Calculated properties

Calculations on intermetallic Nb2FePt9 (space group #123) with r2SCAN yield a calculated electronic band gap of 0.00 eV.
With HSE06, we obtain for a random alloy of AgIn0.1Al0.9O2 (space group R-3m) a calculated electronic band gap of 2.67 eV.